Within PBE, cubic Cd3HgSe4 in #215 is found to have a mixing energy relative to HgSe and CdSe in the F-43m structure of 3.442 meV atom⁻¹.